First-principles data

compound, space group, theory, result
iron gold oxide FeAu3O6, C2/m, r2SCAN+U, "b-axis hole mass m_h,b 2.5 m_e; m* of holes at 4° from the normal to (100) 2.5 m_e; m_h at 4° to [001] 3.7 m_e"
K3ReCl2F6, C2/m, DFT (r2SCAN), hole eff. mass (c direction) 12 m_e
Cu2Al6O5(BO3)4, Cm, DFT (r2SCAN), "b-axis hole mass m_h,b 35 m_e"
BaSr3Cu8(BO3)8, P222, DFT (r2SCAN), "b-axis hole mass m_h,b 3.0 m_e; hole eff. mass (c direction) 4.3 m_e; a-axis hole mass m_h,a 47 m_e"
C4H10N8NiS2, C2/c, r2SCAN+rVV10, "m_h at 6° to [001] 11 m_e; b-axis hole mass m_h,b 17 m_e"
rubidium vanadium oxide RbV3O8, P2_1/m, DFT (r2SCAN), "b-axis hole mass m_h,b 5.7 m_e; a-axis hole mass m_h,a 6.3 m_e"
thallium mercury fluoride Tl2HgF4, Cmmm, DFT (r2SCAN), "hole eff. mass (c direction) 0.43 m_e; b-axis hole mass m_h,b 0.82 m_e; a-axis hole mass m_h,a 1.6 m_e"
Ca5As8, C2/m, r2SCAN+rVV10, "a-axis hole mass m_h,a 0.23 m_e; b-axis hole mass m_h,b 0.65 m_e; hole effective mass perpendicular to the ab plane 1.2 m_e"
bismuth tin fluoride BiSnF5, C2/c, DFT (r2SCAN), "m* of holes at 12° from the normal to (100) 0.61 m_e; b-axis hole mass m_h,b 2.5 m_e; m_h at 12° to [001] 3.9 m_e"
AgVSe2, Pbcm, DFT (r2SCAN), "b-axis hole mass m_h,b 2.0 m_e; a-axis hole mass m_h,a 3.6 m_e; hole eff. mass (c direction) 14 m_e"
antimony(III) chloride, Pnma, r2SCAN+rVV10, "hole eff. mass (c direction) 2.3 m_e; a-axis hole mass m_h,a 2.6 m_e; b-axis hole mass m_h,b 2.7 m_e"
K2Na3TlO4, Pnnm, DFT (r2SCAN), "b-axis hole mass m_h,b 3.6 m_e; hole eff. mass (c direction) 5.9 m_e; a-axis hole mass m_h,a 14 m_e"
zinc indium chromium oxide ZnIn2CrO6, P1, r2SCAN+U, effective mass of holes in a direction inclined at 18° to [110] 3.1 m_e; effective mass of holes in a direction inclined at 3° to [1−1−1] 4.6 m_e; effective mass of holes in a direction inclined at 22° to [101] 7.6 m_e
K3Ta(O2)4, I-42m, DFT (r2SCAN), effective mass of holes in the a–b plane 4.1 m_e; hole eff. mass (c direction) 15 m_e
HoYSe2Br2, Pmm2, r2SCAN+rVV10, "a-axis hole mass m_h,a 0.43 m_e; b-axis hole mass m_h,b 0.69 m_e"
samarium rhenium oxide Sm3Re2O9, P-1, DFT (r2SCAN), effective mass of holes in a direction inclined at 17° to [1−10] 2.4 m_e; effective mass of holes in a direction inclined at 5° to [110] 4.2 m_e